Computed values

With DFT-r2SCAN, we obtain for AuMo4Nb5 (space group P4/mmm) a distance to the convex hull of 50 meV/atom, a cohesive energy per atom of 5.91 eV per atom, a density of states at the Fermi level of 0.87 per eV per atom, a band-structure Sommerfeld coefficient γ_band of 20.5 mJ/(mol K²), a crystallographic density Dx of 10.23 g/cc and a ΔEf with SOC of -0.105 eV per atom. Calculations on RbO6F2 (space group C2/m) with r2SCAN+rVV10 yield a distance to the convex hull of 76 meV/atom, a cohesive energy per atom of 2.85 eV per atom, a density of states at the Fermi level of 0.46 per eV per atom, a band-structure Sommerfeld coefficient γ_band of 9.81 mJ/(mol K²) and a crystallographic density Dx of 2.56 g/cc. Calculations on Tb2B2C3 (space group Cmmm) with DFT-r2SCAN yield a distance to the convex hull of 120 meV/atom, a density of states at the Fermi level of 0.14 per eV per atom, a band-structure Sommerfeld coefficient γ_band of 2.24 mJ/(mol K²) and a crystallographic density Dx of 7.52 g/cc. With DFT-r2SCAN, we obtain for ordered Hf0.75Zr0.25 (space group Pmm2) a distance to the convex hull of 18 meV/atom, a cohesive energy per atom of 6.19 eV per atom, a density of states at the Fermi level of 0.64 per eV per atom, a band-structure Sommerfeld coefficient γ_band of 1.51 mJ/(mol K²), a crystallographic density Dx of 11.49 g/cc and a ΔEf with SOC of 0.005 eV per atom. With DFT-r2SCAN, we obtain for TiW3P4 (space group Pm) a distance to the convex hull of 34 meV/atom, a cohesive energy per atom of 5.88 eV per atom, a density of states at the Fermi level of 0.51 per eV per atom, a band-structure Sommerfeld coefficient γ_band of 9.60 mJ/(mol K²), a crystallographic density Dx of 10.16 g/cc and a ΔEf with SOC of -0.600 eV per atom. Calculations on Sn2Pt2BaLi (space group P-3m1) with DFT-r2SCAN yield a distance to the convex hull of 7 meV/atom, a cohesive energy per atom of 4.41 eV per atom, a density of states at the Fermi level of 0.52 per eV per atom, a band-structure Sommerfeld coefficient γ_band of 7.38 mJ/(mol K²), a crystallographic density Dx of 8.97 g/cc and a ΔEf with SOC of -0.799 eV per atom. Calculations on PtV3B4 (space group Pmmm) with DFT-r2SCAN yield a distance to the convex hull of 61 meV/atom, a cohesive energy per atom of 6.29 eV per atom, a density of states at the Fermi level of 0.62 per eV per atom, a band-structure Sommerfeld coefficient γ_band of 11.76 mJ/(mol K²), a crystallographic density Dx of 8.63 g/cc and a ΔEf with SOC of -0.737 eV per atom. Calculations on AgNbHf (space group P4/nmm) with DFT-r2SCAN yield a distance to the convex hull of 0.0 meV/atom, a cohesive energy per atom of 5.30 eV per atom, a density of states at the Fermi level of 0.78 per eV per atom, a band-structure Sommerfeld coefficient γ_band of 5.52 mJ/(mol K²), a crystallographic density Dx of 11.14 g/cc and a ΔEf with SOC of -0.076 eV per atom.